First-principles data

crystal	symmetry	method	principal EFG component Vzz at the Rh site [×10²¹ V/m²]	Rh-site field-gradient asymmetry parameter	principal EFG component Vzz at the Si site [×10²¹ V/m²]	Si-site field-gradient asymmetry parameter
SmRh2Si2	I4/mmm, #139	r2SCAN	-1.98	0.00	1.25	0.00